DFT results

NaCeS2 (R-3m, rhombohedral) / DFT (r2SCAN) / mean Bader charge on sodium atoms 0.87 e / mean Bader charge on cerium atoms 1.88 e / mean Bader charge on sulfur atoms -1.37 e
Ti6FeS2 (P-62m, hexagonal) / DFT (r2SCAN) / real relative permittivity (n² − k²) at 633 nm -1.5 / imaginary part of the dielectric constant at a wavelength of 633 nm 27
Cmm2 V2MoO8(010)/R-3m LaCuO2(01-12) / r2SCAN+rVV10 / separation work 1.59 J/m² / shortest nearest-neighbor distance across the interface 1.86 Å / interface dipole potential 2.57 eV
Sr2SSe (R-3m, rhombohedral) / DFT (r2SCAN) (remark: without LO-TO splitting) / maximum zone-center phonon frequency (no LO-TO splitting) 212 cm-1
Rb4NaCe3O8 (R-3m, rhombohedral) / hybrid DFT (HSE06) / calculated electronic band gap 0.39 eV
LaNi2PtB (Imma, orthorhombic), (121) slab, non-spin-polarized / DFT (r2SCAN) / γ_surf 1.51 J/m²
NaInW2O8 (P2/c), (010) surface / HSE06, as a correction to r2SCAN+rVV10 / surface IP (HSE06) 8.10 eV / depth of the HSE06 conduction band minimum below the vacuum level 3.32 eV
Rb3AuF7 (P4/mbm) / DFT (r2SCAN) / magnitude of ms(Au) with SOC 0.41 μB
Fe4As5O13 (P-1) / r2SCAN+U / asymptotic Curie temperature -185 K
MoO3-II (P21/m), holes / r2SCAN + SOC / maximum power factor divided by relaxation time at 300 K 18 ×10¹⁰ W/(m K² s) / maximum power factor divided by relaxation time at 600 K 35 ×10¹⁰ W/(m K² s) / maximum power factor divided by relaxation time at 900 K 53 ×10¹⁰ W/(m K² s)
Fm-3m CrN(100)/I41/amd HfSiO4(110) / r2SCAN+rVV10 / separation work 1.32 J/m² / shortest nearest-neighbor distance across the interface 1.89 Å / interface dipole potential -1.12 eV
SrZrTeO6 (P312) / hybrid DFT (HSE06) / calculated minimum vertical band gap 4.714 eV / orientationally averaged effective hole mass (harmonic average) 5.232 m0
FeNiGa2 (P4/mmm, tetragonal) / DFT (r2SCAN) / minimum iron–gallium bond distance d_min 2.51 Å / minimum nickel–gallium bond distance d_min 2.51 Å
ReB2 (R-3m), -1.6% biaxial strain in the (10-10) plane / DFT (r2SCAN) / lowest zone-centre optic mode frequency (negative when imaginary) 87.80 cm-1
WSi2(110)/1L Bi2Te3 junction / r2SCAN+rVV10 / energy per unit area to separate the interface into unrelaxed slabs 1.34 J/m² / equilibrium interlayer distance deq 2.73 Å / work function Φ of the contact 4.33 eV / vacuum level shift on adding the 2D layer 0.0663 eV
SrIn (Fdd2, orthorhombic), (111) slab, Sr-terminated, with Sr and 2 In beneath and, on the other side, In-terminated, with Sr and In beneath / DFT (r2SCAN) / mean E_surf 0.58 J/m² / tensile surface stress averaged over both faces and all in-plane directions 0.5 N/m